First-principles data

According to PBEsol, LaCrO3 (R-3c) (+1.5% biaxial strain in the (10-10) plane) has a largest atomic spin magnetic moment of 2.540 Bohr magnetons, a strain energy of 1.492 meV/atom and an average in-plane stress (tensile positive) of 2.091 GPa. Experiment gives unstrained LaCrO3 (Pnma) an ordered moment of 2.45 μB (for Cr, 4.2 K). According to r²SCAN, LaMnAlGe2 (I-4m2, no. 119) has an unsigned quadrupole coupling constant (QCC) of Mn of 16.9 MHz, a highest Mn NQR frequency of 5.06 MHz, an electric field gradient V_zz at Al of 0.55 ×10²¹ V/m², an asymmetry parameter η of the Al EFG tensor of 0.00, an unsigned quadrupole coupling constant (QCC) of Al of 1.94 MHz and a highest Al NQR frequency of 0.582 MHz. At the r²SCAN level, Gd3FeAlS7 (P63) shows a square root of the per-axis mean-square displacement (MSD) of Gd at 0 K of 0.037 Å, a square root of the per-axis mean-square displacement (MSD) of Fe at 0 K of 0.051 Å, a square root of the per-axis mean-square displacement (MSD) of Al at 0 K of 0.050 Å and a square root of the per-axis mean-square displacement (MSD) of S at 0 K of 0.051 Å. According to r²SCAN, Sr2HfSnO6 (P21/c) (at 300 K) has a lattice thermal conductivity (k_L) of 4.7 W/m-K, a κ_L (isotopically pure) of 4.7 W/m-K, a lattice thermal conductivity including grain-boundary scattering (100 nm grains) of 3.4 W/m-K, a phonon thermal diffusivity of 1.9 mm²/s, an isochoric volumetric heat capacity of 2.50 MJ/(m³ K) and a heat-capacity-weighted anharmonic linewidth-to-frequency ratio in percent of 2.4. According to r²SCAN, WFeNi2 (I4/mmm, no. 139) has a spontaneous magnetization of 0.42 T and a spin polarization ratio at the Fermi level of -41 %. According to r²SCAN, Sr6PbGeO2 (Pmc2_1, no. 26) has a ΔH_f of -1.63 eV/atom. At the r²SCAN level, LaTaNbIr2 (I-4m2) shows an occupation n_4d per Nb atom of 4.2, an occupied Nb 4d band center relative to the Fermi level of -2.95 eV, an occupation n_5d per Ir atom of 7.8 and an occupied Ir 5d band center relative to the Fermi level of -3.77 eV. According to r²SCAN, Y2Cu4InGe3 (P-4m2, no. 115) has an occupation n_4d per Y atom of 2.1, an occupied Y 4d band center relative to the Fermi level of -2.56 eV, an occupation n_3d per Cu atom of 9.7, an occupied Cu 3d band center relative to the Fermi level of -3.56 eV, an occupation n_5s per In atom of 1.1 and an occupied In 5s band center relative to the Fermi level of -6.33 eV. According to r2SCAN+rVV10 with HSE06 band edges, N substituting for P in BaP4Te2 (Pnma, no. 62) (site 8d at 0.07 0.01 0.46) (remark: further charges may be stable) has a ZPL (h⁺ capture at q = -2) of 1.34 eV, a relaxation energy for hole capture in charge state -2 of 0.52 eV, an average vibrational quantum for hole capture by a center of charge -2 of 22 meV, a classical hole capture barrier (q = -2) of 0.33 eV, an E_em (radiative h⁺ capture, initial charge -2) of 0.82 eV and a full width at half maximum of the emission band at 300 K for hole capture at charge -2 of 0.40 eV. At the r²SCAN level, La6In2CO (Fm-3m, no. 225) shows a stiffness matrix element C11 of 125 GPa, a stiffness matrix element C12 of 34.8 GPa and a stiffness matrix element C44 of 39.5 GPa. According to HSE06+SOC, electrons in the conduction band of IrBiAs (P2_1/c, no. 14) has a peak τ-scaled power factor σS²/τ at 300 K of 7.4 ×10¹⁰ W/(m K² s), a peak τ-scaled power factor σS²/τ at 600 K of 23 ×10¹⁰ W/(m K² s) and a peak τ-scaled power factor σS²/τ at 900 K of 42 ×10¹⁰ W/(m K² s). According to r²SCAN, LaRh2GeP (P4/nmm, no. 129) has a G-modulus of 58.1 GPa, a modulus of elasticity in tension of 155 GPa, a Poisson's ratio of 0.33, a ρ of 8.47 g cm⁻³, a bulk modulus of 155 GPa and an A^U of 0.48. At the r2SCAN+SOC level, LiAg3O2 (Ibam, no. 72) (remark: The undoped crystal's own electrons and holes change the coefficient by 10 μV/K or more up to 10¹⁸ per cm³ at 900 K, and the second set's often at heavier doping and lower temperature too. Those values hang on the gap, and on giving electrons and holes the same relaxation time. r2SCAN usually makes a gap too narrow. HSE06 gives these bands a gap of 1.83 eV) shows an intrinsic Seebeck coefficient along the a axis at 600 K of -150 uV/K, an intrinsic Seebeck coefficient along the a axis at 900 K of -280 uV/K, a Seebeck coefficient S_b of the undoped material at 600 K of -584 uV/K, a Seebeck coefficient S_b of the undoped material at 900 K of -495 uV/K, an undoped thermopower at 600 K with ∇T along c of 385 uV/K and an undoped thermopower at 900 K with ∇T along c of 178 uV/K. At the r²SCAN level, SrSiTeO6 (P-31c) shows a B/G of 1.92, a longitudinal elastic wave velocity (v_l) of 6.52 km s⁻¹, a shear wave velocity of 3.61 km s⁻¹, an average elastic wave velocity v_m of 4.03 km s⁻¹, a θ_Debye of 512 K and a minimum phonon thermal conductivity of 1.4 W/m-K. According to r²SCAN, V2Rh9Pd (P4/mmm) (remark: metallic, and in good metals electrons carry most of the heat) has a B/G of 1.82, a longitudinal elastic wave velocity (v_l) of 6.34 km s⁻¹, a shear wave velocity of 3.57 km s⁻¹, an average elastic wave velocity v_m of 3.97 km s⁻¹, a θ_Debye of 495 K and a minimum phonon thermal conductivity of 1.3 W/m-K. At the vdW-DF2 level, ZrSn2Se6 (C2/m, no. 12) shows a volume per atom of 29.6 Å³ per atom. At the r²SCAN level, CrPd2Pt (P4/mmm) shows an ε_2 at 3 eV excluding the intraband (Drude) term of 12 and an ε_2 at 5 eV excluding the intraband (Drude) term of 6.8. At the r²SCAN level, SrCo12B6 (R-3m, no. 166) shows a ρλ along the worst axis of 30.2 ×10⁻¹⁶ Ω m² and a spin polarisation of the current of 82 %. At the r²SCAN level, LaIr2SnSb (P4/nmm, no. 129) shows a ΔH_f of -0.74 eV/atom. According to r²SCAN, NaSr2RuO6 (P2_1/c, no. 14) has a ΔH_f of -2.00 eV/atom. At the r²SCAN level, Cu2Zn3(AsO4)4 (P1, no. 1) shows a B/G of 1.78, a longitudinal elastic wave velocity (v_l) of 4.30 km s⁻¹, a shear wave velocity of 2.44 km s⁻¹, an average elastic wave velocity v_m of 2.71 km s⁻¹, a θ_Debye of 348 K and a minimum phonon thermal conductivity of 0.95 W/m-K. According to r²SCAN, La8Ge5Te (I-4, no. 82) has a first-stage gravimetric Mg uptake capacity of 1.1 %. According to r2SCAN shifted to the HSE06 gap+SOC, ZrTe5 (Cm, no. 8) has a theoretical absorption onset energy minus bandgap of 0.28 eV, a direct-transition absorption onset at α = 10 × 10⁴ cm⁻¹ of 0.91 eV, a 589 nm absorption coefficient due to k-conserving transitions of 60 per μm and a theoretical maximum power conversion efficiency of a 0.5 μm thick solar cell from direct absorption of 6.5 %. At the r²SCAN level, InGaN2 (I-42d) shows a (s11 + s12) at T = 0 K of 5.25 1/TPa, a s13(0 K) of -3.31 1/TPa and a s33(0 K) of 8.90 1/TPa.